HSE06 hybrid DFT run on TiSn3O8 (Immm, orthorhombic), aluminum atom occupying a tin lattice site (Al_Sn), site 2b at 0 0.5 0.5 finished: zero phonon line (electron capture at charge 0) = 3.16 eV, relaxation energy (electron capture at charge 0) = 1.45 eV, mean phonon energy (electron capture at charge 0) = 53 meV, lower bound on the Huang Rhys factor (electron capture at charge 0) = 27.1, classical barrier to nonradiative capture (electron capture at charge 0) = 0.51 eV, emission peak if radiative (electron capture at charge 0) = 1.72 eV
r2SCAN meta-GGA run on MoMnAs2 (Pmn21, orthorhombic) finished: mean Bader charge (Mo) = 0.68 e, mean Bader charge (Mn) = 0.80 e, mean Bader charge (As) = -0.74 e
DFT (PBEsol) run on Ti6SnSb (Pm-3, cubic) finished: volume = 17.2 Å³ per atom
DFT (PBEsol) run on CdInGaTe2S2 (P1, triclinic), on the lattice of ZnInGaTe2S2 (remark: doubtful) finished: mean electronic relative permittivity = 9.199, long-wavelength refractive index (mean over directions) = 3.033
r2SCAN meta-GGA run on Sr4Ir6O19 (I23) finished: states at Fermi level with spin-orbit coupling = 0.41 per eV per atom
r2SCAN+rVV10 run on Rb2Au2SnS4 (P-1, triclinic), Mössbauer signal from 119Sn nuclei finished: isomer shift against CaSnO3 or SnO2 (Sn) = 1.39 mm/s, quadrupole splitting (Sn) = 0.35 mm/s, field gradient Vzz (Sn) = -3.94 ×10²¹ V/m², field gradient's asymmetry (Sn) = 0.73
r2SCAN+rVV10 run on Pm-3m LaCd(110) on Fm-3m Ca(110) finished: work of separation = 1.39 J/m², shortest distance across = 3.22 Å, contact potential = 0.29 eV
r2SCAN+rVV10 run on Ba2Ag (I4/mmm, tetragonal) finished: layer thickness between outermost nuclei = 3.86 Å, layer strain when freed = -1.1 %, layer spacing in the crystal = 7.60 Å, shortest contact between layers = 4.73 Å
r2SCAN + SOC run on Ag3TaTe2Se2 (Cmm2, orthorhombic), CB electrons finished: Seebeck coefficient at 900 K (doping 1e+18 per cm³) = -725 μV/K, Seebeck coefficient at 900 K (doping 1e+19 per cm³) = -530 μV/K, Seebeck coefficient at 900 K (doping 1e+20 per cm³) = -332 μV/K, Seebeck coefficient at 900 K (doping 1e+21 per cm³) = -139 μV/K
r2SCAN meta-GGA run on LaPt2O4 (I41/a, tetragonal) finished: least plasma energy over polarisations = 0.60 eV, ratio of the second-greatest to the greatest of the three principal plasma energies = 1, share of sunlight that a flat surface absorbs = 63 %, transmittance of daylight through a film 10 nm thick = 91 %, plasmonic quality −ε1/ε2 at 633 nm = 0.00, reflectance at 633 nm = 11 %
HISS run on Mg2BN2Br, (010)-oriented slab, about 10 Å thick, with Ga for the outermost B finished: electron affinity = 2.52 eV
r2SCAN+rVV10 run on SrNpBr6 (R-3) finished: mean electron mass = 14.00 electron masses
r2SCAN meta-GGA run on CoRh2Pt5 (Fmmm, orthorhombic) finished: site moments (Co) = 2.31 μB, site moments (Rh) = 1.03 μB
r2SCAN meta-GGA run on NiTe (R3m, rhombohedral) finished: reflectance (450 nm) = 46 %, reflectance (550 nm) = 57 %, reflectance (633 nm) = 62 %, reflectance (650 nm) = 63 %
HSE06 hybrid DFT run on β-MoSi2 (P6222, hexagonal), antimony atom occupying a silicon lattice site (Sb_Si) (remark: further charges may be stable) finished: transition level above valence band (+1/0) = 0.54 eV, transition level below conduction band (+1/0) = 0.00 eV
HSE06 hybrid DFT run on ZnNi4O5 (C2/m, monoclinic) finished: sizes of the largest moments within atomic spheres (Ni) = 1.69 μB
r2SCAN meta-GGA run on La2CuGa10 (I4/mmm, tetragonal) finished: plasma frequency = 4.54 eV, rms Fermi velocity = 8.48 ×10⁵ m/s, resistivity times mean free path = 21.5 ×10⁻¹⁶ Ω m², lowest plasma frequency = 1.98 eV, highest plasma frequency = 5.38 eV, resistivity times mean free path along best axis = 15.6 ×10⁻¹⁶ Ω m²
r2SCAN with HSE06 band edges run on Cu2HgGeSe2S2 (C2, monoclinic), antimony atom occupying a germanium lattice site (Sb_Ge), in the growth that favours it most finished: formation energy with Fermi level at valence band top (charge +1) = 0.59 eV, formation energy with Fermi level at valence band top (charge 0) = 1.34 eV, formation energy with Fermi level at valence band top (charge -1) = 2.31 eV
r2SCAN+rVV10 run on NaNdGa4Se8 (Fddd, orthorhombic) finished: mean Bader charge (Na) = 0.88 e, mean Bader charge (Nd) = 1.93 e, mean Bader charge (Ga) = 1.08 e, mean Bader charge (Se) = -0.89 e
HSE06 + SOC run on AgAuTe (C2/m, monoclinic) finished: undoped Seebeck coefficient (best conducting, 300 K) = 9 μV/K, undoped Seebeck coefficient (best conducting, 600 K) = 16 μV/K, undoped Seebeck coefficient (best conducting, 900 K) = 20 μV/K, undoped Seebeck coefficient (second, 300 K) = 4 μV/K, undoped Seebeck coefficient (second, 600 K) = 10 μV/K, undoped Seebeck coefficient (second, 900 K) = 21 μV/K
r2SCAN+rVV10 run on rhombohedral K2Sn2O3 (R-3m, rhombohedral) finished: shear modulus = 26 GPa, Young's modulus = 63 GPa
a dielectric-dependent hybrid + SOC run on Ag0.5K0.5NbO3/BiLu0.25Sc0.75O3 interface, (001) orientation, at the in-plane lattice constant of KNbO3 (remark: this method failed a lab check: barrier for electrons) finished: electron barrier from the first layer into the second = 1.130 eV
r2SCAN meta-GGA run on AgAlSi2O6 (C2/c, monoclinic) finished: bulk modulus = 56 GPa
rMS-RPBEl run on La3AuGa2 (P4/mmm, tetragonal) finished: density of states within about 0.2 eV of the Fermi level = 0.908 states/eV per atom